First-principles data

[r2SCAN+rVV10 with HSE06 band edges] orthorhombic AlGaN₂(110) [wurtzite (10-10)]/cubic Cu₂O(111), lattice match 2: hole barrier from AlGaN₂ into Cu₂O = -1.16 eV, electron barrier from Cu₂O into AlGaN₂ = 1.28 eV
[r2SCAN] tetragonal Al₂CoPt (space group P4/mmm): Drude plasma energy ħΩ_p = 6.21 eV, √⟨v_F²⟩ = 8.47 ×10⁵ m/s, ρλ = 11.1 ×10⁻¹⁶ Ω m², minimum plasma energy ħω_p = 5.42 eV, maximum Drude plasma frequency = 6.57 eV, electrical resistivity times electron mean free path (ρ·λ) for transport along the best axis = 9.90 ×10⁻¹⁶ Ω m²